First-principles data

r2SCAN+rVV10 predicts that CrGeOS (space group Imm2) has a distance to the convex hull of 459 meV/atom, an energy of cohesion of 4.31 eV per atom, a N(EF) of 0.37 per eV per atom, an unenhanced Sommerfeld coefficient γ of 3.48 mJ/(mol K²) and a density ρ of 4.25 g/cc.
DFT (PBEsol) predicts that the ruthenium platinum phosphide RuPtP (space group #216) has a min. optical phonon freq. at Γ (imag. as negative) of 217.2 cm⁻¹, an average linear thermal expansion coefficient at 300 K of 7.388 10⁻⁶/K, a heat-capacity-weighted average of the mode Grüneisen parameters at 300 K of 2.202, an isobaric heat capacity Cp at T = 300 K of 69.18 J/(mol K) and a S(298.15 K) of 85.77 J/(mol K).
PBEsol+DMFT gives the zirconium titanium arsenide Zr₃TiAs₄ (space group #156) an electronic specific-heat coefficient γ of 7.496 mJ/(mol K²).
r2SCAN+rVV10 gives melt-quenched amorphous C (ρ = 3.4 g/cm³) (remark: a learned potential made the glass; the glass is under strong stress) a S_vib at T = 300 K of 0.352 k_B per atom and an E_ZPE of 178 meV/atom.
r2SCAN meta-GGA gives the iron cobalt rhodium phosphide Fe₂CoRhP₂ (space group #26) a distance to the convex hull of 44 meV/atom, an energy of cohesion of 4.84 eV per atom, a N(EF) of 0.48 per eV per atom, an unenhanced Sommerfeld coefficient γ of 6.84 mJ/(mol K²) and a density ρ of 8.16 g/cc.
r2SCAN meta-GGA predicts that Ca2Cu4SnAs3 (space group P-4m2) has a distance to the convex hull of 57 meV/atom, an energy of cohesion of 3.69 eV per atom, a N(EF) of 0.29 per eV per atom, an unenhanced Sommerfeld coefficient γ of 6.8 mJ/(mol K²), a density ρ of 6.13 g/cc and a DFT+SOC formation energy of -0.531 eV per atom.
PBEsol+DMFT gives intermetallic Ni₇Zn₃ (space group #12) an electronic specific-heat coefficient γ of 58.60 mJ/(mol K²).
r2SCAN+rVV10 gives BaN₂H₆Br₂ (space group #166) a phonon entropy at 50 K of 35 J/(mol K), a phonon entropy at 100 K of 91 J/(mol K), a phonon entropy at 200 K of 177 J/(mol K), a phonon entropy at 298 K of 239 J/(mol K), a phonon entropy at 600 K of 361 J/(mol K) and a phonon entropy at 1000 K of 463 J/(mol K).
r2SCAN meta-GGA gives the calcium palladium uranium selenide CaPdUSe₃ (space group #11) a distance to the convex hull of 63 meV/atom, an energy of cohesion of 4.72 eV per atom, a N(EF) of 0.24 per eV per atom, an unenhanced Sommerfeld coefficient γ of 3.42 mJ/(mol K²), a density ρ of 6.98 g/cc and a DFT+SOC formation energy of -1.507 eV per atom.
r2SCAN meta-GGA predicts that Zr2MnPt3Si4 (space group P-4m2) has a distance to the convex hull of 32 meV/atom, an energy of cohesion of 5.95 eV per atom, a N(EF) of 0.34 per eV per atom, an unenhanced Sommerfeld coefficient γ of 8.1 mJ/(mol K²), a density ρ of 9.78 g/cc and a DFT+SOC formation energy of -0.911 eV per atom.
PBEsol+DMFT gives the cobalt silicide Co₃Si (space group #194) (ε_[0001] = +2%, uniaxial) an electronic specific-heat coefficient γ of 20.080 mJ/(mol K²).
r2SCAN meta-GGA predicts that intermetallic Nb₂PtAu (space group #139) has a distance to the convex hull of 56 meV/atom, an energy of cohesion of 5.88 eV per atom, a N(EF) of 0.60 per eV per atom, an unenhanced Sommerfeld coefficient γ of 5.64 mJ/(mol K²), a density ρ of 14.35 g/cc and a DFT+SOC formation energy of -0.412 eV per atom.